SevenNet-l3i5 (machine-learned potential) gives triclinic Sc2SbAsO8 [P-1] a volume of the conventional unit cell (12 atoms) of 137.9 Å³.
PBE predicts that ordered Hf0.5Zr0.5O2 [P21/c] has a cell volume V (12 atoms) of 154.1 Å³.
r2SCAN gives LaAu2Al2 [P4/nmm] a volume of the conventional unit cell (10 atoms) of 208.0 Å³.
r2SCAN+U gives triclinic Mn8Ca7Si17O48 [P1] a cell volume of 936.0 Å³, a number of atoms in the cell of 80 and a volume per atom of 11.70 Å³.
r2SCAN+D4 predicts that VO(AsO4) [P4/n] has a unit cell volume (Z = 2) of 162.5 Å³.
PBE predicts that Hf2V [P-3m1] has a unit cell volume of 118.1 Å³ and a number of atoms in the cell of 6.
SevenNet-0 (machine-learned potential) predicts that cubic MnTiSr2O6 [Fm-3m] (remark: not the ground state) has a unit cell volume (40 atoms) of 472.2 Å³.
r2SCAN gives monoclinic Al6Co5FeAs2 [Cm] a unit-cell volume (Z = 2) of 393.4 Å³.
PBEsol gives trigonal Ni3MgCa2H9 [P-3m1] a cell volume of 120.5 Å³ and a number of formula units Z of 1.
r2SCAN gives orthorhombic HfYGe4 [Amm2] a unit cell volume (Z = 2) of 234.1 Å³.
MS2 gives alpha-TeO2 a volume of the unit cell of 178.4 Å³, a number of atoms in the cell of 12 and a volume per atom of 14.87 Å³.
LDA gives trigonal Al3Ga3PAs5 [P3m1] a unit cell volume (12 atoms) of 262.6 Å³ and a volume per atom of 21.88 Å³.
HSE06 gives cubic ZnIrLaY [F-43m] a cell volume V (Z = 4) of 364.2 Å³.
r2SCAN predicts that SrAsP2 [C2/m] has a cell volume V of 373.6 Å³, a number of atoms in the cell of 16 and a volume per atom of 23.35 Å³.
vdW-DF2 predicts that Ta2Co2AlSb [I-42d] has a volume of the unit cell (Z = 4) of 427.4 Å³.
HSE06 gives hexagonal FeV3Sc2 [P63/mmc] a unit cell volume of 187.4 Å³, a number of formula units Z of 2 and a volume per atom of 15.62 Å³.
r2SCAN gives monoclinic Co3Ge4 [C2/m] a unit cell volume (14 atoms) of 196.4 Å³ and a volume per atom of 14.03 Å³.
LDA gives cubic AlCuGe [F-43m] a volume of the unit cell of 191.9 Å³ and a number of formula units Z of 4.
SevenNet-0+D3(BJ) (machine-learned potential) gives monoclinic TiPbO3 [P21/m] a unit cell volume of 137.3 Å³ and a number of formula units Z of 2.
r2SCAN gives monoclinic AuAgK2Rb2P2 [Pm] a unit cell volume (16 atoms) of 475.0 Å³ and a volume per atom of 29.69 Å³.
PBEsol gives hexagonal NiGe [P63/mmc] a conventional cell volume of 54.51 Å³ and a number of atoms in the cell of 4.
MACE-MPA-0 (machine-learned potential) predicts that tetragonal Ti3O4 [I4/mmm] has a volume of the unit cell of 142.8 Å³ and a number of atoms in the cell of 14.
vdW-DF-cx gives monoclinic BiRb2SbO4 [C2] (remark: doubtful: it relaxed to a cell whose proportions differ from the given one's by over 8%) a conventional cell volume of 322.7 Å³, a number of formula units Z of 2 and a volume per atom of 20.17 Å³.
MACE-MPA-0 (machine-learned potential) predicts that trigonal V2C [P-3m1] has a cell volume (Z = 1) of 32.67 Å³ and a volume per atom of 10.89 Å³.
SevenNet-0 (machine-learned potential) predicts that Fe3AlInSi3 [P-1] has a unit cell volume (16 atoms) of 209.2 Å³ and a volume per atom of 13.08 Å³.
r2SCAN+rVV10 predicts that monoclinic CsAs4O6F [C2/m] has a cell volume of 419.3 Å³ and a number of atoms in the cell of 24.
r2SCAN gives trigonal Ga2BaH2 [P-3m1] a unit cell volume of 87.47 Å³ and a number of formula units Z of 1.
optB88-vdW predicts that hexagonal Mn2C [P63/mmc] has a volume of the conventional unit cell of 53.17 Å³ and a number of atoms in the cell of 6.
PBE predicts that cubic Ru2NbTi [Fm-3m] has a cell volume (16 atoms) of 244.6 Å³ and a volume per atom of 15.29 Å³.
r2SCAN+U gives tetragonal FeCu4La4BaO13 [P4/m] a unit-cell volume (Z = 1) of 290.7 Å³ and a volume per atom of 12.64 Å³.
PET-OMat-S (machine-learned potential) predicts that InGa3P3Sb [Pmm2] has a volume of the conventional unit cell of 193.1 Å³ and a number of formula units Z of 1.
WC predicts that rhombohedral SnCdO3 [R3c] has a cell volume (hexagonal axes) of 382.2 Å³ and a number of formula units Z of 6.